crystal; space group; method; result
AlAs2Cu2GaO10; No. 4; r2SCAN+U; "⟨V_Bader⟩(Cu) 10.7 Å^3; ⟨V_Bader⟩(Ga) 8.7 Å^3; ⟨V_Bader⟩(Al) 3.6 Å^3; ⟨V_Bader⟩(As) 7.4 Å^3; ⟨V_Bader⟩(O) 15.6 Å^3"
Au2CuMg8; No. 12; r2SCAN meta-GGA; "⟨V_Bader⟩(Mg) 7.8 Å^3; ⟨V_Bader⟩(Cu) 47.4 Å^3; ⟨V_Bader⟩(Au) 50.7 Å^3"
CeLaNa2Se4; No. 10; r2SCAN+rVV10; "⟨V_Bader⟩(Na) 9.9 Å^3; ⟨V_Bader⟩(La) 21.9 Å^3; ⟨V_Bader⟩(Ce) 21.3 Å^3; ⟨V_Bader⟩(Se) 39.7 Å^3"
P2Sr4Te; No. 227; r2SCAN+rVV10; "⟨V_Bader⟩(Sr) 23.8 Å^3; ⟨V_Bader⟩(P) 51.5 Å^3; ⟨V_Bader⟩(Te) 77.0 Å^3"